* IrSnTe in P2₁3, #198: r²SCAN, intrinsic part, bands filled at 300 K spin-Hall conductivity (SHC) at the r²SCAN level 668 ħ/e S/cm, SHC for spin along the spin-current direction (r2SCAN) 35 ħ/e S/cm